Laboratory data

- TlBa2Ca2Cu3O9 (P4/mmm, Z = 1, some Tl on Ca site): unit-cell volume (experimental) 236.2 Å³